Calculated properties

| formula | space group | functional | result |
|---|---|---|---|
| SrLaMg6 | Amm2 | r²SCAN | mean Bader basin volume (Sr) 22.7 Å³; mean Bader basin volume (La) 32.2 Å³; mean Bader basin volume (Mg) 29.2 Å³ |
| NbP2 | C2/m | r²SCAN | mean Bader basin volume (Nb) 12.4 Å³; mean Bader basin volume (P) 17.9 Å³ |
| C10H9O3N2Cl·H2O | P1 | r²SCAN+rVV10 | mean Bader basin volume (C) 9.0 Å³; mean Bader basin volume (H) 4.8 Å³; mean Bader basin volume (O) 16.7 Å³; mean Bader basin volume (N) 12.1 Å³; mean Bader basin volume (Cl) 28.5 Å³ |
| PdAgAu2 | P4/mmm | r²SCAN | mean Bader basin volume (Pd) 15.2 Å³; mean Bader basin volume (Ag) 15.6 Å³; mean Bader basin volume (Au) 18.1 Å³ |
| ZrMo6S8 | R-3 | r²SCAN | mean Bader basin volume (Zr) 14.5 Å³; mean Bader basin volume (Mo) 13.1 Å³; mean Bader basin volume (S) 21.1 Å³ |
| La2YBi3 | I4/mmm | r²SCAN+rVV10 | mean Bader basin volume (La) 24.6 Å³; mean Bader basin volume (Y) 18.7 Å³; mean Bader basin volume (Bi) 46.8 Å³ |
| Co5Zn2GaB2 | P4/mbm | r²SCAN | mean Bader basin volume (Co) 10.8 Å³; mean Bader basin volume (Zn) 10.5 Å³; mean Bader basin volume (Ga) 11.6 Å³; mean Bader basin volume (B) 7.0 Å³ |
| SrRuIn4 | Pmma | r²SCAN | mean Bader basin volume (Sr) 20.5 Å³; mean Bader basin volume (Ru) 22.4 Å³; mean Bader basin volume (In) 25.8 Å³ |